| compound | symmetry | system | method | ΔE vs. competing-phase mixture (PBEsol) [meV per atom] |
|---|---|---|---|---|
| Zr$_{2}$Co$_{3}$Ga | P6$_{3}$/mmc, No. 194 | compare: mixture | PBEsol against the same mixture relaxed again | -62 |